crystal, space group, functional, result
CrAs2, Pnn2, PBEsol, cell volume 101.1 Å³; number of atoms in the cell 6; volume per atom 16.84 Å³
Li5 O5 Ta1, C2/m, PBEsol, unit-cell volume 216.8 Å³; number of atoms in the cell 22